Calculated properties

[HSE06+D3] SnBiO2Br (space group I4mm, no. 107): total spin moment = 0.00 μB per formula unit
[LDA] NiF5 (space group C2/c, no. 15) (remark: another spin order may be lower): total spin moment = 1.12 μB per formula unit
[r²SCAN] Ni2LaSbAs (space group P4/nmm, no. 129): total spin moment = 0.00 μB per formula unit
[SCAN] Mn2TaHf (space group P4/mmm, no. 123): total spin moment = 0.44 μB per formula unit
[PBEsol] TiNb4In (space group Cmmm): total spin moment = 0.00 μB per formula unit
[r²SCAN] In3AgHo2 (space group P3m1, no. 156) (remark: 4f moments left out): total spin moment = 0.00 μB per formula unit
[r²SCAN] K2CaC2O6 (space group P-3m1, no. 164): total spin moment = 0.00 μB per formula unit
[r²SCAN] SnRu2Cr (space group R-3m, no. 166): total spin moment = 0.00 μB per formula unit
[r²SCAN0] Cs3AsO3 (space group R-3c, no. 167): total spin moment = 0.00 μB per formula unit
[r²SCAN] Co4Mg3Ge3 (space group P4/mmm, no. 123): total spin moment = 0.00 μB per formula unit
[PBEsol] CoTiHfSi2 (space group I-4m2, no. 119) (remark: another spin order may be lower): total spin moment = 1.06 μB per formula unit
[r²SCAN+rVV10] In4CdAs4Te (space group I-4, no. 82): total spin moment = 0.00 μB per formula unit
[r²SCAN+rVV10] Gd2CI2 (space group P-3m1, no. 164) (remark: the magnetic order is undecided): total spin moment = 0.00 μB per formula unit
[r²SCAN] InY3O (space group P63/mmc, no. 194): total spin moment = 1.48 μB per formula unit
[r²SCAN] SmLiO2 (space group Pnma, no. 62) (remark: 4f moments left out): total spin moment = 0.00 μB per formula unit
[r²SCAN] Os2BaRb2O7 (space group I4/mmm, no. 139): total spin moment = 0.00 μB per formula unit
[r²SCAN] Mg3Ga2B10 (space group P6/mmm): total spin moment = 0.00 μB per formula unit
[optPBE-vdW] Co2PtPd8 (space group C2/m): total spin moment = 6.78 μB per formula unit
[r²SCAN+U] TiPbF5 (space group C2/c, no. 15): total spin moment = 0.00 μB per formula unit
[r²SCAN] Co5TiY4 (space group P4/mmm, no. 123): total spin moment = 2.46 μB per formula unit
[r²SCAN+rVV10] Cd3Si2Se6 (space group P-31c, no. 163): total spin moment = 0.00 μB per formula unit
[r²SCAN] Cu3SrO4 (space group Cmmm, no. 65) (remark: other calculations of this phase find no net moment): total spin moment = 1.00 μB per formula unit
[r²SCAN] WMnMg2N4 (space group P3m1, no. 156): total spin moment = 0.00 μB per formula unit
[r²SCAN+U] Fe2NiLi3F12 (space group I41md, no. 109): total spin moment = 1.00 μB per formula unit